Computed values

TlSrHoCl6 (P-31c); r²SCAN+rVV10; DOS effective mass md* of the conduction band: 3.3 m0; effective conduction band density of states (300 K): 1.5e+20 cm⁻³; energy separation between the two lowest conduction bands: 0.05 eV; valence-band hole effective mass: 0.95 m0; density-of-states mass md* for holes: 0.91 m0; effective valence band density of states (300 K): 2.2e+19 cm⁻³
Y2NpO6 (Immm); r2SCAN meta-GGA; DOS effective mass md* of the conduction band: 7.0 m0; effective conduction band density of states (300 K): 4.7e+20 cm⁻³; energy offset of the next same-spin conduction band: 0.00 eV; energy separation to the opposite-spin conduction band minimum: 0.50 eV; valence-band hole effective mass: 6.9 m0; density-of-states mass md* for holes: 8.5 m0
Ba6Ge2O (P21/c); r2SCAN meta-GGA; DOS effective mass md* of the conduction band: 0.72 m0; effective conduction band density of states (300 K): 1.5e+19 cm⁻³; energy separation between the two lowest conduction bands: 0.05 eV; valence-band hole effective mass: 2.0 m0; density-of-states mass md* for holes: 2.0 m0; effective valence band density of states (300 K): 7.3e+19 cm⁻³
Rb2Cd5As4 (Cmcm); r²SCAN+rVV10; DOS effective mass md* of the conduction band: 0.033 m0; effective conduction band density of states (300 K): 1.5e+17 cm⁻³; energy separation between the two lowest conduction bands: 1.26 eV; valence-band hole effective mass: 0.43 m0; density-of-states mass md* for holes: 1.0 m0; effective valence band density of states (300 K): 2.7e+19 cm⁻³
C12H16N2O6S2 (P21/c); r²SCAN+rVV10; DOS effective mass md* of the conduction band: 3.4 m0; effective conduction band density of states (300 K): 1.6e+20 cm⁻³; energy separation between the two lowest conduction bands: 0.16 eV; valence-band hole effective mass: 7.9 m0; density-of-states mass md* for holes: 5.9 m0; effective valence band density of states (300 K): 3.6e+20 cm⁻³
AgMnCrCl6 (P-31c); r²SCAN+U; DOS effective mass md* of the conduction band: 6.0 m0; effective conduction band density of states (300 K): 3.7e+20 cm⁻³; energy offset of the next same-spin conduction band: 0.00 eV; energy separation to the opposite-spin conduction band minimum: 1.23 eV; valence-band hole effective mass: 1.9 m0; density-of-states mass md* for holes: 2.0 m0
TlAlS2 (C2/c); r²SCAN+rVV10; DOS effective mass md* of the conduction band: 1.0 m0; effective conduction band density of states (300 K): 2.6e+19 cm⁻³; energy separation between the two lowest conduction bands: 0.17 eV; valence-band hole effective mass: 0.51 m0; density-of-states mass md* for holes: 0.60 m0; effective valence band density of states (300 K): 1.2e+19 cm⁻³
Bi17W3O33 (P1); r²SCAN+U; DOS effective mass md* of the conduction band: 2.3 m0; effective conduction band density of states (300 K): 8.6e+19 cm⁻³; energy offset of the next same-spin conduction band: 0.12 eV; energy separation to the opposite-spin conduction band minimum: 0.01 eV; valence-band hole effective mass: 4.6 m0; density-of-states mass md* for holes: 4.1 m0
Sr2RhO5 (Pnma); r2SCAN meta-GGA; DOS effective mass md* of the conduction band: 6.9 m0; effective conduction band density of states (300 K): 4.6e+20 cm⁻³; energy offset of the next same-spin conduction band: 0.00 eV; valence-band hole effective mass: 13 m0; density-of-states mass md* for holes: 15 m0; effective valence band density of states (300 K): 1.5e+21 cm⁻³
Ba2NbMoN5 (Cmc21); r2SCAN meta-GGA; DOS effective mass md* of the conduction band: 3.4 m0; effective conduction band density of states (300 K): 1.6e+20 cm⁻³; energy separation between the two lowest conduction bands: 0.00 eV; valence-band hole effective mass: 2.2 m0; density-of-states mass md* for holes: 3.7 m0; effective valence band density of states (300 K): 1.8e+20 cm⁻³
SnNb2O6 (C2/c); r2SCAN meta-GGA; DOS effective mass md* of the conduction band: 5.4 m0; effective conduction band density of states (300 K): 3.2e+20 cm⁻³; energy separation between the two lowest conduction bands: 0.09 eV; valence-band hole effective mass: 1.1 m0; density-of-states mass md* for holes: 1.8 m0; effective valence band density of states (300 K): 5.9e+19 cm⁻³
La2P3N7 (C2/c); r2SCAN meta-GGA; DOS effective mass md* of the conduction band: 2.4 m0; effective conduction band density of states (300 K): 9.1e+19 cm⁻³; energy separation between the two lowest conduction bands: 0.00 eV; valence-band hole effective mass: 2.4 m0; density-of-states mass md* for holes: 2.9 m0; effective valence band density of states (300 K): 1.2e+20 cm⁻³
Hf3TiO8 (I-42m); r2SCAN meta-GGA; DOS effective mass md* of the conduction band: 6.8 m0; effective conduction band density of states (300 K): 4.4e+20 cm⁻³; energy separation between the two lowest conduction bands: 0.35 eV; valence-band hole effective mass: 2.2 m0; density-of-states mass md* for holes: 3.2 m0; effective valence band density of states (300 K): 1.4e+20 cm⁻³
lanthanum tantalum oxynitride (P1); r2SCAN meta-GGA; DOS effective mass md* of the conduction band: 0.53 m0; effective conduction band density of states (300 K): 9.7e+18 cm⁻³; energy separation between the two lowest conduction bands: 0.10 eV; valence-band hole effective mass: 2.5 m0; density-of-states mass md* for holes: 3.7 m0; effective valence band density of states (300 K): 1.8e+20 cm⁻³
Li4Ti3S8 (R-3m); r2SCAN meta-GGA; DOS effective mass md* of the conduction band: 1.5 m0; effective conduction band density of states (300 K): 4.4e+19 cm⁻³; energy separation between the two lowest conduction bands: 0.00 eV; valence-band hole effective mass: 0.47 m0; density-of-states mass md* for holes: 1.4 m0; effective valence band density of states (300 K): 4e+19 cm⁻³
C2H8CdN4O8Re2S2 (P-1); r²SCAN+rVV10; DOS effective mass md* of the conduction band: 9.2 m0; effective conduction band density of states (300 K): 6.9e+20 cm⁻³; energy separation between the two lowest conduction bands: 0.04 eV; valence-band hole effective mass: 6.0 m0; density-of-states mass md* for holes: 8.0 m0; effective valence band density of states (300 K): 5.7e+20 cm⁻³